Calculated properties

- amorphous Si36.1Al4.5O20.8N38.7: r2SCAN+rVV10 (remark: a learned potential made the glass) mass per unit volume 2.93 g/cm^3
- rock-salt magnesium sulfide in Fm-3m: DFT-r2SCAN theoretical density 2.67 g/cm^3, ΔE vs. competing phases -843 meV per atom, E_coh 4.00 eV/atom; vs measured: density 2.68 g/cm³ (cubic, theoretical density), cohesive energy 4.01 eV per atom (six-coordinate structure)